DFT results

Compound  Space group  Method  Plasma frequency ωp [eV]  Fermi-surface rms average of vF [×10⁵ m/s]  Bulk resistivity × electron mean free path [×10⁻¹⁶ Ω m²]  Lowest plasma frequency ωp [eV]  Maximum plasma energy ħω_p [eV]  Resistivity–mean free path product along the best axis [×10⁻¹⁶ Ω m²]
YGaAl2 intermetallic  Cmcm  r²SCAN  4.45  5.12  13.7  4.04  4.75  12.2
Co2NiPt8 intermetallic  C2/m  r²SCAN  3.86  2.98  11.8  3.48  4.09  10.2
Ca2Pd4AgSn3 intermetallic  P-4m2  r²SCAN  5.03  6.93  13.8  4.02  5.46  11.3
Sr2Pt3Cu  R-3m  r²SCAN  4.18  5.17  15.7  3.95  4.28  15.2